Calculated properties

PBEsol+DMFT at 600 K run on Cu3LiO4 (Cmmm, #65), double counting: following, kelvin: 600 finished: minimum of the magnetic-ion character at the VBM and at the CBM (DMFT, 0 if gapless or if the gap is set by a wide band) = 0.0 %
PBEsol+DMFT at 600 K run on Cu2O(SeO3) (C2/m), double counting: following, kelvin: 600 finished: minimum of the magnetic-ion character at the VBM and at the CBM (DMFT, 0 if gapless or if the gap is set by a wide band) = 53 %
PBEsol+DMFT at 600 K run on AlMnF5 (Cmcm, #63), double counting: following, kelvin: 600 finished: minimum of the magnetic-ion character at the VBM and at the CBM (DMFT, 0 if gapless or if the gap is set by a wide band) = 79 %, DMFT lasting moment m averaged over the Mn sites = 4.9 μB
PBEsol+DMFT at 600 K with a fixed double counting run on Ti4Mn4H (P4/mmm), double counting: fixed, kelvin: 600 finished: minimum of the magnetic-ion character at the VBM and at the CBM (DMFT, 0 if gapless or if the gap is set by a wide band) = 0.0 %
PBEsol+DMFT at 600 K run on chromium silicon tritelluride (CrSiTe3) (R-3, #148), double counting: following, kelvin: 600 finished: minimum of the magnetic-ion character at the VBM and at the CBM (DMFT, 0 if gapless or if the gap is set by a wide band) = 9 %
PBEsol+DMFT at 600 K with a fixed double counting run on CoSr2H6 (Fm-3m, #225), double counting: fixed, kelvin: 600 finished: minimum of the magnetic-ion character at the VBM and at the CBM (DMFT, 0 if gapless or if the gap is set by a wide band) = 0.0 %
PBEsol+DMFT at 600 K with a fixed double counting run on BeNi3Co2 (P4/mmm, #123), double counting: fixed, kelvin: 600 finished: minimum of the magnetic-ion character at the VBM and at the CBM (DMFT, 0 if gapless or if the gap is set by a wide band) = 0.0 %
PBEsol+DMFT at 1200 K run on CoSr2N2 (I4/mmm, #139), double counting: following, kelvin: 1200 finished: minimum of the magnetic-ion character at the VBM and at the CBM (DMFT, 0 if gapless or if the gap is set by a wide band) = 57 %
PBEsol+DMFT at 600 K with a fixed double counting run on millerite-type nickel(II) selenide finished: minimum of the magnetic-ion character at the VBM and at the CBM (DMFT, 0 if gapless or if the gap is set by a wide band) = 0.0 %
PBEsol+DMFT at 600 K with a fixed double counting run on PtFe4 (R-3m, #166), double counting: fixed, kelvin: 600 finished: minimum of the magnetic-ion character at the VBM and at the CBM (DMFT, 0 if gapless or if the gap is set by a wide band) = 0.0 %
PBEsol+DMFT at 600 K run on MnMgCl4 (P2/m, #10), double counting: following, kelvin: 600 finished: minimum of the magnetic-ion character at the VBM and at the CBM (DMFT, 0 if gapless or if the gap is set by a wide band) = 53 %, DMFT lasting moment m averaged over the Mn sites = 4.9 μB
PBEsol+DMFT at 600 K with a fixed double counting run on CrVB2 (Amm2, #38) finished: minimum of the magnetic-ion character at the VBM and at the CBM (DMFT, 0 if gapless or if the gap is set by a wide band) = 0.0 %
PBEsol+DMFT at 600 K with no U on the anions run on AgAs2O6 (C2/m, #12), double counting: following, kelvin: 600 finished: minimum of the magnetic-ion character at the VBM and at the CBM (DMFT, 0 if gapless or if the gap is set by a wide band) = 0.0 %
PBEsol+DMFT at 600 K with a fixed double counting run on Fe3Pd (Fm-3m), double counting: fixed, kelvin: 600 finished: minimum of the magnetic-ion character at the VBM and at the CBM (DMFT, 0 if gapless or if the gap is set by a wide band) = 0.0 %
PBEsol+DMFT at 600 K run on rutile rhodium(IV) oxide, double counting: following, kelvin: 600 finished: minimum of the magnetic-ion character at the VBM and at the CBM (DMFT, 0 if gapless or if the gap is set by a wide band) = 0.0 %
PBEsol+DMFT at 600 K run on MnBeSiO4 (Pc, #7), double counting: following, kelvin: 600 finished: minimum of the magnetic-ion character at the VBM and at the CBM (DMFT, 0 if gapless or if the gap is set by a wide band) = 0.0 %, DMFT lasting moment m averaged over the Mn sites = 4.9 μB